First-principles data

## Y2MnIr3 in P63/mmc, hexagonal
r2SCAN meta-GGA results
N(E_F) including spin-orbit coupling: 0.66 per eV per atom
cohesive energy including spin-orbit coupling: 5.90 eV per atom

## MnRh6Pt in P4/mmm, tetragonal
r2SCAN meta-GGA results
N(E_F) including spin-orbit coupling: 1.24 per eV per atom
cohesive energy including spin-orbit coupling: 5.11 eV per atom